- Dy2ReB6 (dysprosium rhenium boride) (Pbam): DFT (r2SCAN) (remark: 4f levels left out) energy above hull 0.0 meV/atom, states at Fermi level 0.18 per eV per atom, unenhanced Sommerfeld coefficient 3.87 mJ/(mol K²), density 9.85 g/cm³, formation energy with spin-orbit coupling -0.693 eV/atom
- BaBAsS4 (Pnma): r2SCAN+rVV10 isochoric heat capacity (50 K) 49.0 J/(mol K), isochoric heat capacity (100 K) 91.0 J/(mol K), isochoric heat capacity (200 K) 130.2 J/(mol K), isochoric heat capacity (298 K) 147.0 J/(mol K), isochoric heat capacity (600 K) 165.2 J/(mol K), isochoric heat capacity (1000 K) 170.8 J/(mol K)